DFT results

Formula & Symmetry & Functional & Result & expt. \\
\hline
Ba4TiSn3O12 & Im-3m & r2SCAN & electron effective mass 0.36 electron masses & - \\
Bi$_2$TeI & R$\bar{3}$m, #166 & optB86b-vdW & density 7.41 g/cm³; energy above competing phases 23 meV/atom; states at Fermi level 0.02 per eV per atom & - \\
Ba(N$_3$)$_2$ & R$\bar{3}$m, #166 & r2SCAN & formation energy -0.2 eV per atom & Ba(N3)2 (P21/m): formation enthalpy = -22 kJ/mol \\
LiInS2 & Pna21 & r2SCAN & magnetic moment 0.0 μB per atom & - \\